When ZnMnO<sub>3</sub> in Pnma, No. 62 is calculated with r2SCAN+U, the magnetisation is 0.63 T.